Simulation summary

rVV10 run on Ge2STeSe2 (Cm) finished: mean distance from Se to its 2 nearest neighbours = 2.432 Å, mean distance from Te to its 2 nearest neighbours = 2.626 Å
r2SCAN+D3(BJ) run on As2OSeS (P1) finished: mean distance from Se to its 2 nearest neighbours = 2.458 Å